Computed values

In experiments on bulk SnAu (B8_1, P63/mmc), the band gap is 0 eV (a metal, no gap). With HSE06, we obtain for the (110) surface of SnAu (Pm-3m) (7.4 Å film) a calculated band gap of 0.00 eV.
Calculations on TiNi2Pd3 (Cmmm) with r2SCAN yield an ω_p of 3.90 eV, a Fermi velocity v_F (rms) of 3.18 ×10⁵ m/s, a ρλ of 12.3 ×10⁻¹⁶ Ω m², a min. plasma freq. of 3.13 eV, a largest principal plasma frequency of 4.37 eV and a product of resistivity and electron mean free path along the most favourable axis of 9.52 ×10⁻¹⁶ Ω m².
Calculations on Ge4MgRh6 (#187) with r2SCAN yield an interband imaginary permittivity ε″ at 0.5 eV of 43, an interband imaginary permittivity ε″ at 0.75 eV of 33, an interband imaginary permittivity ε″ at 1 eV of 30, an interband imaginary permittivity ε″ at 1.25 eV of 31, an interband imaginary permittivity ε″ at 1.5 eV of 28 and an interband imaginary permittivity ε″ at 2 eV of 17.
Calculations on CrO6PbTe (#5) with r2SCAN yield a paramagnetic Curie temperature θ_p of -8.9 K.
Calculations on NaLiRhF5 (C2/c) with HSE06 yield a calculated band gap of 3.69 eV.
Calculations on KCN3 (P1) with HSE06 yield a high-frequency relative permittivity of 2.31, a frequency of the lowest-lying optic mode at the zone centre of 55 cm^-1 and a top of the phonon spectrum at Γ with the LO–TO correction applied of 2269 cm^-1.
Calculations on an O monovacancy in ordered inverse spinel Ga2MgO4 (#91) (on the 8d position, fractional coordinates 0.01, 0.26, 0.75) with DD-RSH-CAM (remark: further charges may be stable) yield a (2+/+) double donor level above the valence band of 4.15 eV, a (2+/+) double donor level below the conduction band of 2.22 eV, a (+/0) donor level above the valence band of 4.19 eV and a (+/0) donor level below the conduction band of 2.17 eV.
With r2SCAN, we obtain for the (11-2) surface of LaSbO4 (P21/c) (ending in half a plane of O over O, 2 O, half a plane of O and Sb2O) a γ_surf of 0.87 J/m^2.
Calculations on the (001) surface plane of Co8Ga (#139) (7.0 Å thin film) with HSE06 (remark: doubtful: it includes the strain energy of another functional's geometry) yield a γ_surf of 1.70 J/m^2.
With r2SCAN+rVV10, we obtain for monoclinic SrGeO3(10-1)/monoclinic Ta2O5(111) a work of interfacial separation of 1.20 J/m^2, a shortest film–substrate distance of 1.90 Å and an interface dipole of -0.774 eV.
With r2SCAN, we obtain for GeNi4Si3 (#11) a one-dimensional rms displacement of Ni atoms at 0 K of 0.040 Å, a one-dimensional rms displacement of Ge atoms at 0 K of 0.038 Å and a one-dimensional rms displacement of Si atoms at 0 K of 0.047 Å.
Calculations on Cu4ScY3 (#123) with r2SCAN yield an ω_p of 4.85 eV, a Fermi velocity v_F (rms) of 5.65 ×10⁵ m/s, a ρλ of 12.0 ×10⁻¹⁶ Ω m², a min. plasma freq. of 4.10 eV, a largest principal plasma frequency of 5.18 eV and a product of resistivity and electron mean free path along the most favourable axis of 10.5 ×10⁻¹⁶ Ω m².
Calculations on Ba2CN2Cl2 (C2/m) with PBEsol yield a Debye characteristic temperature from elastic data of 211.2 K.
With r2SCAN+U, we obtain for F7Fe4O (#4) a calculated band gap of 1.31 eV.
With r2SCAN+rVV10, we obtain for amorphous Bi50Ta50 oxide (remark: a learned potential made the glass) a high-frequency dielectric constant of 4.72 and a total static dielectric constant of 27.5.
With r2SCAN, we obtain for Hf4InRh (#123) (under biaxial strain of +2.4% in the (001) plane) (remark: doubtful) an elastic strain energy of 8.808 meV/atom.
With r2SCAN, we obtain for HfPd (#63) an interband imaginary permittivity ε″ at 3 eV of 9.6 and an interband imaginary permittivity ε″ at 5 eV of 11.
With r2SCAN + SOC, we obtain for Ca2F8NaV (#65) a spin contribution to the magnetization of 0.13 T.
With r2SCAN, we obtain for HfO6Ti2 (#12) a mean Hf Bader volume of 10.3 Å^3, a mean Ti Bader volume of 6.9 Å^3 and a mean O Bader volume of 13.2 Å^3.
Calculations on Br6MgNpRb (#163) with r2SCAN+rVV10 yield a volume of 36.4 Å³/atom.
With r2SCAN, we obtain for AsCuO3 (#148) a per-atom electron population of the occupied Cu(3d) states of 9.7, a Cu 3d-band center vs. E_F (occupied states) of -0.63 eV, a per-atom electron population of the occupied As(4s) states of 0.8, an As 4s-band center vs. E_F (occupied states) of -12.20 eV, a per-atom electron population of the occupied As(4p) states of 1.2 and an As 4p-band center vs. E_F (occupied states) of -8.25 eV.
Calculations on PbS2O3 (Pbca) with r2SCAN+rVV10 yield an elastic constant C44 of 11.4 GPa, an elastic constant C55 of 13.7 GPa and an elastic constant C66 of 18.5 GPa.
Calculations on diamond(100) covered by CaAl2 with r2SCAN with HSE06 band edges (remark: this method failed its lab check) yield an n-type SBH of 4.30 eV and a p-type SBH of 1.00 eV.
Calculations on Ag4S4Ti (#121) with r2SCAN (remark: has imaginary modes) yield a largest imaginary phonon frequency of -30 cm^-1, a highest phonon frequency ω_max of 417 cm^-1 and a maximum longitudinal phonon frequency at the Gamma point of 417 cm^-1.
With r2SCAN shifted to the HSE06 gap, we obtain for Ag6F8Mg (#148) a static refractive index n(0) of 1.82, a high-frequency relative permittivity of 3.31, a real refractive index (589 nm) of 1.87, a double refraction at long wavelengths of 0.050, a birefringence Δn at 589 nm of 0.059 and an energy at which direct absorption first reaches 1 per micrometre of 2.72 eV.
With r2SCAN, we obtain for the (11-20) surface of BaSrCaMgSi2O8 (P3m1) (ending in 2 O over BaSrCaMgSi2O4, from the bulk band edges) a valence band maximum below the vacuum level of 6.35 eV.
Calculations on 50TiO2–36ZrO2–14SiO2 glass (mol%) with r2SCAN+rVV10 (remark: a learned potential made the glass) yield a high-frequency dielectric constant of 4.66 and a total static dielectric constant of 21.3.
With r2SCAN+rVV10, we obtain for orthorhombic NiSb2(110)/orthorhombic MoO3(100) (remark: this method failed a lab check: work of separation) a work of interfacial separation of 0.620 J/m^2.
Calculations on Y5Ni2Se2 (Cmce) with r2SCAN yield an interband imaginary permittivity ε″ at 0.5 eV of 33, an interband imaginary permittivity ε″ at 0.75 eV of 30, an interband imaginary permittivity ε″ at 1 eV of 30, an interband imaginary permittivity ε″ at 1.25 eV of 22, an interband imaginary permittivity ε″ at 1.5 eV of 15 and an interband imaginary permittivity ε″ at 2 eV of 13.
With LDA, we obtain for a Ti-on-vanadium substitution (site 2 of 2) in Mo5V3 (#123) (16.7% Ti-doped) a D(E) averaged from about 0.4 eV below to about 0.4 eV above E_F of 0.707 states/eV per atom.
With r2SCAN, we obtain for Ti6IrBi (Pm-3) a unit-cell edge length a of 5.135 Å, a density ρ of 8.445 g/cc, an avg. NN distance r_NN of 2.522 Å, a shortest Ir–neighbor distance in the first coordination shell of 2.835 Å and a maximum distance from Ir to its first-shell neighbors of 2.835 Å.
With HSE06, we obtain for Hf on Si's site next to O on N's site in beta-Si3N4 (P63/m) (remark: the host may rearrange around Hf_Si–O_N(-1); the host may rearrange around O_N(-1)) a binding energy E_b (energy cost of separating the pair) for Hf(Si) (q = 0) + O(N) (q = -1) ⇌ (Hf(Si)-O(N)) (q = -1) of 1.01 eV.